Task: estimate the r²SCAN+rVV10 result for Bi3NbO7 (P-1, No. 2).
Answer: max. AOFM for longitudinal acoustic waves 32.30 10⁻¹⁵ s³/kg, maximum Brillouin figure of merit n⁷p²/(ρv) 639.5 10⁻⁹ m² s/kg, pressure coefficient of the mean refractive index 17.40 10⁻³ per GPa and max. stress optical coefficient (SOC) 12.12 per TPa